Calculated properties

- AgNbCl6 (space group P312, no. 149): r²SCAN+rVV10 cell volume (8 atoms) 207.8 Å³, volume per atom 25.98 Å³
- Ta3Ni (space group P4/mmm, no. 123): OFR2 volume of the unit cell (Z = 1) 63.98 Å³
- RbTlCuAuI4 (space group C2, no. 5): DFT-PBEsol volume of the unit cell 593.3 Å³, number of formula units Z 2
- MoCrC2 (space group P-3m1, no. 164): DFT (LDA) volume of the unit cell 36.22 Å³, number of formula units Z 1, volume per atom 9.055 Å³
- ScInN2 (space group Fd-3m, no. 227): DFT-r2SCAN cell volume 768.4 Å³, number of atoms in the cell 64
- Zr2TaC2H2 (space group R-3m, no. 166): DFT-PBE unit cell volume (hexagonal axes) 226.2 Å³, number of atoms in the cell 21
- Hg2Zn2SeSTe2 (space group P3m1, no. 156): CHGNet 0.3.0 (machine-learned potential) cell volume (8 atoms) 233.9 Å³, volume per atom 29.24 Å³
- La3Ag3Sb4 (space group I-43d, no. 220): r²SCAN+rVV10 unit-cell volume 1056 Å³, number of atoms in the cell 40
- HfTiS2Se2 (space group P2/m, no. 10): r²SCAN+D3(BJ) unit-cell volume 132.4 Å³, number of atoms in the cell 6, volume per atom 22.07 Å³
- hexagonal GeSb4Te7 (space group P-3m1): vdW-DF3-opt2 unit-cell volume 377.3 Å³, number of atoms in the cell 12, volume per atom 31.44 Å³
- ZrAuCu4 (space group P6/mmm, no. 191): DFT-PBEsol volume of the conventional unit cell (6 atoms) 85.31 Å³
- CaTiRhAgBi3 (space group Pmm2, no. 25): DFT-r2SCAN unit cell volume 1700 Å³, number of formula units Z 10, volume per atom 24.28 Å³
- TiIn2C (space group P4/mmm, no. 123): DFT-r2SCAN unit-cell volume 89.40 Å³, number of formula units Z 1
- TiGe (space group F-43m, no. 216): DFT-PBE volume of the unit cell (Z = 4) 201.5 Å³
- LiTi2O4 (space group Imm2, no. 44): DFT-r2SCAN volume of the conventional unit cell (14 atoms) 138.6 Å³
- MoRe2B6 (space group R-3m, no. 166): DFT-r2SCAN volume of the unit cell (hexagonal axes) 491.4 Å³, number of formula units Z 6
- PtPdSi2 (space group Pmc21, no. 26): PET-MAD-S 1.6 (machine-learned potential) cell volume (8 atoms) 119.5 Å³
- Ni2MoO6 (space group Pbcn, no. 60): r²SCAN+U volume of the conventional unit cell 354.2 Å³, number of formula units Z 4
- MgGa6GeAs8 (space group F-43m): DFT-r2SCAN cell volume 1494 Å³, number of atoms in the cell 64, volume per atom 23.35 Å³
- BeZnSeTe (space group R3m, no. 160): WC cell volume V (hexagonal axes, 12 atoms) 266.4 Å³
- ScInSe2 (space group R-3m): r²SCAN+rVV10 volume of the unit cell (hexagonal axes) 300.1 Å³, number of atoms in the cell 12
- LaPtAu2 (space group I4/mmm, no. 139): DFT-HSE06 unit-cell volume 164.7 Å³, number of atoms in the cell 8
- fluorite protactinium dioxide: DFT-PBEsol volume of the unit cell (Z = 4) 156.8 Å³
- Mg2NF (space group I41/amd, no. 141): DFT-r2SCAN unit cell volume (16 atoms) 175.0 Å³